With r2SCAN with HSE06 band edges, we obtain for the V_Zn defect in KZn₄P₃ (space group R3̄m) (multiplicity 6, Wyckoff letter c, fractional position 0, 0, 0.2) an ε(0/2-) − Ev of 0.30 eV and an Ec − ε(0/2-) of 0.90 eV.
Calculations on the Si_B defect in Ba₂MgB₆O₁₂ (space group R3̄) with HSE06 yield an ε(+/-) − Ev of 4.36 eV and an Ec − ε(+/-) of 2.84 eV.
With r2SCAN+rVV10 with HSE06 band edges, we obtain for Se vacancy in orthorhombic Bi2Se3 (space group Pnma) (site 4c at 0.22 0.25 0.3) (remark: further charges may be stable) an ε(2+/0) − Ev of 1.18 eV and an Ec − ε(2+/0) of 0.35 eV.
With HSE06, we obtain for the V_La defect in LaTa₃O₉ (space group Pnma) (remark: further charges may be stable) an ε(3+/2+) − Ev of 0.04 eV, an Ec − ε(3+/2+) of 4.26 eV, an ε(2+/+) − Ev of 0.94 eV, an Ec − ε(2+/+) of 3.36 eV, an ε(+/-) − Ev of 1.13 eV and an Ec − ε(+/-) of 3.17 eV.
With r2SCAN+rVV10 with HSE06 band edges, we obtain for the N_S defect in RbDyS₂ (space group R3̄m) (remark: 4f levels left out) an ε(0/-) − Ev of 0.83 eV and an Ec − ε(0/-) of 2.37 eV.
Calculations on the Liᵢ defect in Li₈Nb₂O₉ (space group P1̄) with r2SCAN with HSE06 band edges (remark: further charges may be stable) yield an ε(+/0) − Ev of 4.25 eV and an Ec − ε(+/0) of 0.69 eV.
Calculations on Hᵢ-W_In in InGaZnO₄ (space group P2/m) (ordered mixed crystal) with r²SCAN (remark: W_In–H_i(+4) may not be converged) yield an ε(4+/3+) − Ev of 0.98 eV.
With r2SCAN with HSE06 band edges, we obtain for the As_Se defect in zincblende BeSe (remark: further charges may be stable) an ε(0/-) − Ev of 1.29 eV and an Ec − ε(0/-) of 2.20 eV.
Calculations on the Fᵢ defect in molybdenite (MoS₂) (space group P6₃/mmc) with r2SCAN+rVV10 with HSE06 band edges (remark: further charges may be stable) yield an ε(+/-) − Ev of 0.17 eV and an Ec − ε(+/-) of 1.31 eV.
Calculations on Nb on Hf's site in HfS2 (space group R-3m) with r2SCAN+rVV10 with HSE06 band edges yield an ε(+/0) − Ev of 1.06 eV and an Ec − ε(+/0) of 0.72 eV.
With DD-RSH-CAM, we obtain for the V_S defect in B₂CS (space group I4̄2d) (remark: further charges may be stable) an ε(2+/+) − Ev of 0.46 eV, an Ec − ε(2+/+) of 1.85 eV, an ε(+/0) − Ev of 0.96 eV and an Ec − ε(+/0) of 1.35 eV.
Calculations on Ti_Si-Si_N in β-Si₃N₄ with PBE0 yield an ε(3+/2+) − Ev of 1.89 eV, an ε(2+/+) − Ev of 2.12 eV, an ε(+/0) − Ev of 2.99 eV and an ε(0/2-) − Ev of 4.41 eV.
With DD-RSH-CAM, we obtain for the Hᵢ defect in Bi₆HfO₈(PO₄)₂ (space group C2) an ε(+/-) − Ev of 4.46 eV and an Ec − ε(+/-) of 0.51 eV.
Calculations on the Mg_Lu defect in Lu₃Ga₅O₁₂ garnet with DD-RSH-CAM (remark: further charges may be stable) yield an ε(0/-) − Ev of 2.09 eV and an Ec − ε(0/-) of 4.56 eV.
With r2SCAN with HSE06 band edges, we obtain for interstitial H in Ba2Zr7O16 (space group R-3) an ε(+/-) − Ev of 3.90 eV and an Ec − ε(+/-) of 1.53 eV.
Calculations on Ta_Hf-La_Hf in o-HfO₂ (space group Pca2₁) with HSE06 (remark: some electrons of La_Hf–Ta_Hf(-4) may be the host's own; La_Hf–Ta_Hf(-4) may not be converged; some electrons of La_Hf–Ta_Hf(-5) may be the host's own; La_Hf–Ta_Hf(-5) may not be converged) yield an ε(4-/5-) − Ev of 5.72 eV and an Ec − ε(4-/5-) of 0.36 eV.